DFT results

Crystal  Symmetry  Theory  Result
MgZnGe  P4/nmm  r2SCAN meta-GGA  real part of the dielectric function at 633 nm 29; imaginary part of the dielectric constant at a wavelength of 633 nm 10
Hf2ZrNiCu2Ga3  Amm2, orthorhombic  r2SCAN meta-GGA  real part of the dielectric function at 633 nm 2.3; imaginary part of the dielectric constant at a wavelength of 633 nm 21
Ag2Au2Sb  P4/mbm, tetragonal  r2SCAN meta-GGA  real part of the dielectric function at 633 nm -18; imaginary part of the dielectric constant at a wavelength of 633 nm 18
Ca2Pd3Sb2  C2/m, monoclinic  r2SCAN meta-GGA  real part of the dielectric function at 633 nm -0.45; imaginary part of the dielectric constant at a wavelength of 633 nm 13
Sc3Rh5Pd2P2  I4/mmm  r2SCAN meta-GGA  real part of the dielectric function at 633 nm 4.8; imaginary part of the dielectric constant at a wavelength of 633 nm 23
ordered HfAs0.5P0.5  P63/mmc, hexagonal  r2SCAN meta-GGA  real part of the dielectric function at 633 nm 2.5; imaginary part of the dielectric constant at a wavelength of 633 nm 16
Zr2Pd2In  P42/mnm, tetragonal  r2SCAN meta-GGA  real part of the dielectric function at 633 nm 3.6; imaginary part of the dielectric constant at a wavelength of 633 nm 25
YNi4Zn  Cmmm, orthorhombic  r2SCAN meta-GGA  real part of the dielectric function at 633 nm -6.7; imaginary part of the dielectric constant at a wavelength of 633 nm 21
La2NiCu  Amm2, orthorhombic  r2SCAN meta-GGA  real part of the dielectric function at 633 nm -5.3; imaginary part of the dielectric constant at a wavelength of 633 nm 19
YSc2Ni2  P4/mbm  r2SCAN meta-GGA  real part of the dielectric function at 633 nm -5.4; imaginary part of the dielectric constant at a wavelength of 633 nm 20
Mg4Pt2InSi  P-6m2, hexagonal  r2SCAN meta-GGA  real part of the dielectric function at 633 nm -3.3; imaginary part of the dielectric constant at a wavelength of 633 nm 20
Ti4IrS8  C2/m, monoclinic  r2SCAN meta-GGA  real part of the dielectric function at 633 nm 4.2; imaginary part of the dielectric constant at a wavelength of 633 nm 9.8
Mg8RuPt2  Immm, orthorhombic  r2SCAN meta-GGA  real part of the dielectric function at 633 nm -4.0; imaginary part of the dielectric constant at a wavelength of 633 nm 18
Y3Mg3PdCuAg  P-6  r2SCAN meta-GGA  real part of the dielectric function at 633 nm -10; imaginary part of the dielectric constant at a wavelength of 633 nm 17
Fe2Rh3Zn  P4/mmm, tetragonal  r2SCAN meta-GGA  real part of the dielectric function at 633 nm 6.6; imaginary part of the dielectric constant at a wavelength of 633 nm 34
Nb5VRu2  I4/mmm, tetragonal  r2SCAN meta-GGA  real part of the dielectric function at 633 nm -7.5; imaginary part of the dielectric constant at a wavelength of 633 nm 41
LaAuSb2  P4/nmm, tetragonal  r2SCAN+rVV10  real part of the dielectric function at 633 nm 11; imaginary part of the dielectric constant at a wavelength of 633 nm 22
Nd5Co19B6  P6/mmm, hexagonal  r2SCAN meta-GGA  real part of the dielectric function at 633 nm -2.6; imaginary part of the dielectric constant at a wavelength of 633 nm 24
Ca3PdSn3Bi2  P-62m, hexagonal  r2SCAN+rVV10  real part of the dielectric function at 633 nm 0.17; imaginary part of the dielectric constant at a wavelength of 633 nm 16
Sc2CoGe3  Cm, monoclinic  r2SCAN meta-GGA  real part of the dielectric function at 633 nm 0.39; imaginary part of the dielectric constant at a wavelength of 633 nm 24
MgCu2Si2  I4/mmm, tetragonal  r2SCAN meta-GGA  real part of the dielectric function at 633 nm 5.4; imaginary part of the dielectric constant at a wavelength of 633 nm 12
GdMg  P4/mmm, tetragonal  r2SCAN meta-GGA  imaginary part of the dielectric constant at a wavelength of 633 nm 14
SrGa2Al6  P4/mmm, tetragonal  r2SCAN meta-GGA  real part of the dielectric function at 633 nm -18; imaginary part of the dielectric constant at a wavelength of 633 nm 44
Ta3Ru5  Cmmm, orthorhombic  r2SCAN meta-GGA  real part of the dielectric function at 633 nm 15; imaginary part of the dielectric constant at a wavelength of 633 nm 26